DFT results

Sn₅O₆ [P2₁/c]; r²SCAN+rVV10; mean net atomic charge of Sn from Bader analysis 1.59 e; mean net atomic charge of O from Bader analysis -1.32 e
La3Au8Al3 [C2/m]; DFT (r2SCAN); ρλ figure of merit along the worst transport axis 32.1 ×10⁻¹⁶ Ω m²
CuNi₄Sc [F4̄3m]; DFT (r2SCAN); lowest ω_opt(Γ) (< 0 if imaginary) 123.5 cm⁻¹
palmierite-type Sr₃P₂O₈; HSE06+D3; calculated lowest direct bandgap 7.82 eV
Sc2Mo3O12 [Pbcn]; DFT (r2SCAN); percent expansion of the a axis for 1% volume expansion 0.60; Δb/b (%) per 1% ΔV/V 0.17; percentage lattice strain Δc/c at 1% volume dilatation 0.23
WBi₆O₁₂ [R3̄], holes; r²SCAN + spin-orbit coupling; Seebeck coefficient at 600 K and a carrier concentration of 1e+18 cm⁻³ 655 μV K⁻¹; Seebeck coefficient at 600 K and a carrier concentration of 1e+19 cm⁻³ 458 μV K⁻¹; Seebeck coefficient at 600 K and a carrier concentration of 1e+20 cm⁻³ 267 μV K⁻¹; Seebeck coefficient at 600 K and a carrier concentration of 1e+21 cm⁻³ 108 μV K⁻¹
PuCaCsBr₆ [P3̄1c]; r²SCAN+U; saturation magnetization 0.15 T
Ba [Im-3m], +3% biaxial strain in the (001) plane; DFT (r2SCAN); phonon-limited in-plane resistivity ρab at 300 K 26.07 μΩ cm; phonon-limited resistivity along the c axis at 300 K 27.82 μΩ cm; λ 0.218; electron mean free path at 300 K 14.32 nm; vs experiment: unstrained Ba (bcc, Im-3m): resistivity 34 μΩ cm (300 K), resistivity 35.7 μΩ cm (293 K)
AlLa [P2₁/m]; MACE-MPA-0 (machine-learned potential); highest Γ-point phonon frequency of the simulation cell 262.8 cm⁻¹
DyReB4 [Pbam]; DFT (r2SCAN); Dy-5d N(EF) per eV per Dy atom 0.25; Re-5d N(EF) per eV per Re atom 0.88; B-2p N(EF) per eV per B atom 0.083
Cu₂LuSi₂(103) [I4/mmm], Cu termination above Si; DFT (r2SCAN); azimuthally averaged tensile surface stress 0.9 N/m
WSn₇O₁₆ [C2]; r²SCANh; mean atomic volume 11.8 A^3/atom